Calculations on monoclinic Ga2PtSr8 (C2/m) with r2SCAN+rVV10 yield a net spin magnetic moment including spin–orbit interaction of 0.94 μB per formula unit.
With PBEsol, we obtain for Nd2Co3Al9 (Cmcm) an atomic volume of 15.9 A^3/atom.